DFT results

crystal  space group  case  method  remark  result
ZrNiPdSi₂ (zirconium nickel palladium silicide)  I4̄m2, no. 119  -  PBEsol  -  bulk modulus B 180 GPa
YCo₄Si (yttrium cobalt silicide)  P6̄m2, no. 187  -  r²SCAN  -  yttrium electric field gradient (Vzz) 6.78 ×10²¹ V/m²; yttrium electric field gradient (EFG) asymmetry parameter 0.00; silicon electric field gradient (Vzz) -2.79 ×10²¹ V/m²; silicon electric field gradient (EFG) asymmetry parameter 0.00
Ta3NbMo2  P4/mmm  -  PET-OMat-S (machine-learned potential)  -  bulk modulus B 205 GPa
KTiSe2  C2/c  -  LAK  doubtful: it includes the strain energy of another functional's geometry  formation energy per atom -1.38 eV/atom
barium selenite  P2₁/m, no. 11  -  r²SCAN  -  electron density-of-states effective mass 2.2 m_e; electron effective density of states (Nc) at room temperature 8.2e+19 per cm³; energy distance from the lowest conduction band to the next 0.19 eV; hole mass 2.3 m_e; mdh* 3.8 m_e; valence band effective density of states Nv at room temperature 1.9e+20 per cm³
C₆H₂O₂F₄  P2₁/c, no. 14  -  r²SCAN+rVV10 shifted to the HSE06 gap  -  long-wavelength index of refraction 1.68; high-frequency dielectric constant 2.84; refractive index n (λ = 589 nm) 1.72; Δn (long-wavelength limit) 0.292; double refraction for 589 nm light 0.320; Abbe number (νd) 27
MnIn₆Cl₈ (manganese indium chloride)  R3̄, no. 148  -  HSE06  -  magnitude of the largest Mn magnetic moment within atomic spheres 4.47 μB
MgZr3Ni8  R3m  (10-11) surface, no spin  r²SCAN  -  surface energy 2.14 J m⁻²
Sc₂NbSi₂ (scandium niobium silicide)  P4/mbm, no. 127  -  r²SCAN  -  ρλ product along the least favorable axis 70.0 ×10⁻¹⁶ Ω m²
GaPO2S2  P1  -  r²SCAN shifted to the HSE06 gap  -  long-wavelength index of refraction 1.94; high-frequency dielectric constant 3.77; refractive index n (λ = 589 nm) 1.99; Δn (long-wavelength limit) 0.287; double refraction for 589 nm light 0.324; Abbe number (νd) 27
CsRbSn2O3  C2  -  LDA  doubtful: it includes the strain energy of another functional's geometry  formation energy per atom -1.53 eV/atom
In₂GaAlSb₄ (indium gallium aluminum antimonide)  Pmm2, no. 25  -  PET-MAD-S 1.6 (machine-learned potential)  without LO-TO splitting  maximum zone-center phonon frequency (no LO-TO splitting) 313 cm^-1
Na₂VO₈P₂  P4bm, no. 100  -  r²SCAN+U and HSE06  has imaginary modes  high-frequency dielectric constant 2.53; optical index n 1.59; birefringence 0.060; below-gap reflectance 0.052; electronic polarisability 13.4 Å³ per formula unit; highest infrared-active longitudinal optical mode frequency 1271 cm^-1
amorphous Al93Hf7 oxide  -  -  r²SCAN+rVV10  a learned potential made the glass  electronic contribution to the dielectric constant 2.95; relative permittivity εr (static) 9.75
PdTe5  C2/m  -  TM  -  formation energy per atom -0.13 eV/atom
Sn₂Pb₂S₃Se  R3̄m, no. 166  (101̄0) face, film 4.8 angstroms in thickness  SOGGA  -  E_vac − E_VBM 4.38 eV
Tl2AgCaBr5  Cmc21  -  r²SCAN+rVV10  -  me* 0.65 m_e
C₇H₈N₂OS  P2₁/c, no. 14  -  HSE06  -  calculated electronic band gap 4.44 eV
VIr₂Pt intermetallic  Ama2, no. 40  -  r²SCAN  -  N(EF) 0.63 per eV per atom
bismuth selenide  C2/m, no. 12  F on the Se site (F_Se), 4i site at (0.43, 0, 0.14), under the growth conditions most favorable for the defect  r²SCAN+rVV10 with HSE06 band edges  -  defect formation energy ΔHD,q (q = +1, EF = EV) -0.01 eV; defect formation energy ΔHD,q (q = 0, EF = EV) 0.83 eV
YAuO₃ (yttrium gold oxide)  Pbcm, no. 57  holes  r²SCAN + spin-orbit coupling  -  thermopower S with 1e+18 carriers/cm³ at 900 K 814 μV K⁻¹; thermopower S with 1e+19 carriers/cm³ at 900 K 615 μV K⁻¹; thermopower S with 1e+20 carriers/cm³ at 900 K 417 μV K⁻¹; thermopower S with 1e+21 carriers/cm³ at 900 K 218 μV K⁻¹
BaYAgTe₃ (barium yttrium silver telluride)  C2/m, no. 12  -  r²SCAN+rVV10  -  hole effective mass along [010] 0.20 m_e; m* of holes at 7° from the c-axis 0.75 m_e; effective mass of holes at 7° to the bc-plane normal 2.4 m_e
HgRuS₂O₈  P1̄, no. 2  -  r²SCAN  -  electron density-of-states effective mass 7.7 m_e; electron effective density of states (Nc) at room temperature 5.4e+20 per cm³; energy difference from the first conduction band to the next with the same spin 0.21 eV; hole mass 4.3 m_e; mdh* 8.0 m_e; valence band effective density of states Nv at room temperature 5.6e+20 per cm³
largely disordered Au₃Al/a-Al₂O₃ stack, interfacial oxygen 4.5 nm⁻²  -  -  r²SCAN with HSE06 band edges  a learned potential made the glass; doubtful  barrier height ΦBp 3.082 eV
kesterite ZnAg₂SiSe₄  -  -  PBEsol  doubtful  average ε∞ 8.795; n_avg (long-wavelength limit, mean over directions) 2.966
Li₂TaNb₅O₁₆ (lithium tantalum niobium oxide)  P1, no. 1  -  PBEsol  -  bulk modulus B 104 GPa
NbIr₂ intermetallic  Fd3̄m, no. 227  -  HSE12  -  D(E) averaged from about 0.2 eV below to about 0.2 eV above EF 1.038 states/eV per atom
baddeleyite-type hafnium oxide  -  Sn-C pair (Sn_Hf–C_O)  HSE06  the host may rearrange around C_O–Sn_Hf(+6); C_O–Sn_Hf(+6) may not be converged  metastable (+5/+6) level relative to the valence band maximum 2.14 eV; metastable (+5/+6) level's depth below the conduction band minimum 3.55 eV
LiScC₂O₆  R3̄, no. 148  -  r²SCAN  -  ab-plane hole mass 2.0 m_e; hole effective mass along the c axis 9.5 m_e
BaSrLaBiO6  Cm  on the lattice of BaSrLaTaO6  evGW0@r²SCAN  -  threshold energy for strong absorption (10 per micrometer) 5.190 eV; R(589 nm) 10.79 %; refractive index n (λ = 589 nm) 1.978; k (589 nm) 0.000; refractive index n (λ = 193 nm) 1.798; k (193 nm) 0.354
CuNiIrS₄ (copper nickel iridium sulfide)  Imma, no. 74  -  vdW-DF-C09  -  D(E) averaged from about 0.4 eV below to about 0.4 eV above EF 0.513 states/eV per atom
rutile titanium dioxide  -  diffusion of interstitial Fe, q = +3, unpaired electrons: 3  RPA+ on r²SCAN's orbitals  The test that the top is a first-order saddle didn't settle; If the spin changes on the way, to 5 unpaired electrons, the barrier in r2SCAN could be as low as 0.20 eV; In HSE06 the form with 5 unpaired electrons is 0.30 eV lower, and its own barrier is 0.24 eV; this method missed its lab check  Em along [0 0 1] 0.65 eV